Computed values

[DFT (LDA)] WVS4 (Cmm2): computed band gap = 0.00 eV